Simulation summary

La5Sn2Bi2 (Cmce) | r2SCAN+rVV10 | calculated fundamental gap including spin–orbit effects: 0.00 eV
La2W2N5H (Amm2) | HSE06 hybrid DFT | calculated fundamental gap including spin–orbit effects: 0.00 eV
Ca4Bi0.467Sb1.533O (I4/mmm, #139), random substitutional alloy | HSE06 hybrid DFT | calculated fundamental gap including spin–orbit effects: 1.22 eV | calculated lowest direct bandgap: 1.81 eV | calculated bowing parameter b of the energy gap: 0.03 eV | E_g bowing b including spin-orbit effects: 0.19 eV
ThRhH4 (P21/m, #11) | HSE06 hybrid DFT | calculated fundamental gap including spin–orbit effects: 0.00 eV
Sc6Te3SeS2 (C2/m, #12) | HSE06 hybrid DFT | calculated fundamental gap including spin–orbit effects: 0.00 eV
Sc5Sb3 (Pnma) | r2SCAN meta-GGA | calculated fundamental gap including spin–orbit effects: 0.00 eV
Sr2NiCu3Sn4 (P-4m2, #115) | r2SCAN meta-GGA | calculated fundamental gap including spin–orbit effects: 0.00 eV
Nb5VW2 (I4/mmm, #139) | r2SCAN meta-GGA | calculated fundamental gap including spin–orbit effects: 0.00 eV
K2LaTh5O11N (P21/m, #11) | HSE06 hybrid DFT | calculated fundamental gap including spin–orbit effects: 3.94 eV | ρ: 7.97 g/cc | ΔE vs. competing phases: 46 meV atom⁻¹
CrNi4Pt7 (P-1, #2) | r2SCAN meta-GGA | calculated fundamental gap including spin–orbit effects: 0.00 eV
CuIn0.375Ga0.625Se2 (I-42d), random alloy | HSE06 hybrid DFT | calculated fundamental gap including spin–orbit effects: 1.07 eV | calculated bowing parameter b of the energy gap: 0.11 eV
Ti8NiSb2 (C2/m) | r2SCAN meta-GGA | calculated fundamental gap including spin–orbit effects: 0.00 eV
Al0.75Sc0.25N (P63mc, #186), random substitutional alloy | HSE06 hybrid DFT | calculated fundamental gap including spin–orbit effects: 4.92 eV
barium bismuthate (C2/m, #12) | HSE06 hybrid DFT | calculated fundamental gap including spin–orbit effects: 0.00 eV
TiNiPt6 (P4/mmm, #123) | r2SCAN meta-GGA | calculated fundamental gap including spin–orbit effects: 0.00 eV
Ti4Mo2Au3C3 (C2/c) | r2SCAN meta-GGA | calculated fundamental gap including spin–orbit effects: 0.00 eV
La6GaSb2 (P-62m, #189) | r2SCAN+rVV10 | calculated fundamental gap including spin–orbit effects: 0.00 eV
MnCoSb (Fm-3m) | r2SCAN meta-GGA | calculated fundamental gap including spin–orbit effects: 0.00 eV
CaCd7O8 (P-6m2, #187) | HSE06 hybrid DFT | calculated fundamental gap including spin–orbit effects: 1.33 eV | ρ: 6.42 g/cc | ΔE vs. competing phases: 19 meV atom⁻¹
AgScSbS4 (Imma) | r2SCAN meta-GGA | calculated fundamental gap including spin–orbit effects: 0.00 eV
RbEuGaTe3 (Cmcm, #63) | r2SCAN+rVV10 | calculated fundamental gap including spin–orbit effects: 0.00 eV
Ca0.754Sr0.246O (Fm-3m, #225), random substitutional alloy | HSE06 hybrid DFT | calculated fundamental gap including spin–orbit effects: 5.13 eV | calculated lowest direct bandgap: 5.43 eV | calculated bowing parameter b of the energy gap: 0.25 eV
RuRhZnSb (F-43m, #216) | HSE06 hybrid DFT | calculated fundamental gap including spin–orbit effects: 0.00 eV
Ti6TaSn (Amm2, #38) | r2SCAN meta-GGA | calculated fundamental gap including spin–orbit effects: 0.00 eV